Sc$_2$NS in No. 194, spin-orbit: if heavy
functional: r2SCAN meta-GGA
phonon-limited resistivity at 300 K along the best direction in r2SCAN, with any correction for spin-orbit coupling: 18.98 μΩ cm
ratio of the highest to the lowest resistivity by direction in r2SCAN, with any correction for spin-orbit coupling: 8.44
phonon-limited resistivity at 77 K by Ziman's formula in r2SCAN, with any correction for spin-orbit coupling: 1.35 μΩ cm
rise of the phonon-limited resistivity with temperature at 300 K: 0.450 % per K
Drude lifetime of the electrons at 300 K in r2SCAN, with any correction for spin-orbit coupling: 12.3 fs
plasma energy in r2SCAN, with any correction for spin-orbit coupling: 3.85 eV

Co5Si9P in R3m, spin-orbit: if heavy
functional: r2SCAN meta-GGA
phonon-limited resistivity at 300 K along the best direction in r2SCAN, with any correction for spin-orbit coupling: 10.44 μΩ cm
ratio of the highest to the lowest resistivity by direction in r2SCAN, with any correction for spin-orbit coupling: 1.56
phonon-limited resistivity at 77 K by Ziman's formula in r2SCAN, with any correction for spin-orbit coupling: 1.04 μΩ cm
rise of the phonon-limited resistivity with temperature at 300 K in r2SCAN, with any correction for spin-orbit coupling: 0.417 % per K
Drude lifetime of the electrons at 300 K in r2SCAN, with any correction for spin-orbit coupling: 13.7 fs
plasma energy in r2SCAN, with any correction for spin-orbit coupling: 5.49 eV

Li2Ca2Cu3Zn12 in R-3m, spin-orbit: if heavy
functional: r2SCAN meta-GGA
phonon-limited resistivity at 300 K along the best direction in r2SCAN, with any correction for spin-orbit coupling: 12.42 μΩ cm
ratio of the highest to the lowest resistivity by direction in r2SCAN, with any correction for spin-orbit coupling: 1.46
phonon-limited resistivity at 77 K by Ziman's formula in r2SCAN, with any correction for spin-orbit coupling: 2.60 μΩ cm
rise of the phonon-limited resistivity with temperature at 300 K in r2SCAN, with any correction for spin-orbit coupling: 0.360 % per K
Drude lifetime of the electrons at 300 K in r2SCAN, with any correction for spin-orbit coupling: 10.8 fs
plasma energy in r2SCAN, with any correction for spin-orbit coupling: 5.36 eV

Sc$_5$SiS$_4$ in No. 87, spin-orbit: if heavy
functional: r2SCAN meta-GGA
phonon-limited resistivity at 300 K along the best direction in r2SCAN, with any correction for spin-orbit coupling: 19.28 μΩ cm
ratio of the highest to the lowest resistivity by direction in r2SCAN, with any correction for spin-orbit coupling: 1.23
phonon-limited resistivity at 77 K by Ziman's formula: 2.38 μΩ cm
rise of the phonon-limited resistivity with temperature at 300 K in r2SCAN, with any correction for spin-orbit coupling: 0.386 % per K
Drude lifetime of the electrons at 300 K in r2SCAN, with any correction for spin-orbit coupling: 9.7 fs
plasma energy in r2SCAN, with any correction for spin-orbit coupling: 4.79 eV